DFT results

When TiAl$_4$C$_4$ [P-3m1, No. 164] is calculated with PBE, the unit cell volume is 203.0 Å³, the number of atoms in the cell is 18 and the volume per atom is 11.28 Å³.
We ran r2SCAN on TaTiN [P3m1, No. 156] and found that its cell volume (Z = 1) is 38.34 Å³.
We ran PET-OMat-S (machine-learned potential) on GaAlY$_6$N$_2$ [Fm-3m, No. 225] and found that its cell volume V is 863.9 Å³ and its number of atoms in the cell is 40.
We ran r2SCAN on V3PN [Cmcm] and found that its unit cell volume (20 atoms) is 219.4 Å³.